Computed values

TiMn2Fe5 (I4/mmm) / DFT-PBEsol (remark: doubtful: it relaxed to a cell whose proportions differ from the given one's by over 8%) / cell volume V: 175.1 Å³ / number of formula units Z: 2
trigonal Al2GaP2As (P3m1) / PET-OMat-S+D3(BJ) (machine-learned potential) / cell volume V (Z = 1): 126.3 Å³
orthorhombic Mn4Pt2ZnCu (C222) / DFT-r2SCAN / cell volume V: 224.4 Å³ / number of formula units Z: 2
trigonal LiCrPBr (P3m1) / DFT-PBEsol / cell volume V: 69.46 Å³ / number of formula units Z: 1
orthorhombic Pt6Cu3H (Pmmn) / DFT-r2SCAN / cell volume V: 263.2 Å³ / number of atoms in the cell: 20
monoclinic RbAu2TaTe4 (P2) / DFT-r2SCAN / cell volume V (8 atoms): 296.8 Å³
cubic WNi3 (Pm-3n) / DFT-HSE06 / cell volume V: 93.30 Å³ / number of atoms in the cell: 8 / volume per atom: 11.66 Å³
monoclinic K2PdSi5S12 (C2/m) / DFT-r2SCAN / cell volume V (Z = 4): 2243 Å³
trigonal cobaltous fluoride (P-3m1) / r2SCAN+U / cell volume V: 139.4 Å³ / number of atoms in the cell: 12 / volume per atom: 11.62 Å³
KGaTiO4 (I-4) / DFT-r2SCAN / cell volume V: 250.7 Å³ / number of formula units Z: 2 / volume per atom: 17.91 Å³
tetragonal Hf4Cr (I4/m) / MACE-MPA-0 (machine-learned potential) / cell volume V (Z = 2): 201.4 Å³
tetragonal Fe6AlGe (P4/mmm) / DFT-r2SCAN / cell volume V: 97.24 Å³ / number of formula units Z: 1